Computed values

At the evGW0@PBEsol level, RbGe [P-62m] shows a theoretical Eg (direct) of 2.344 eV.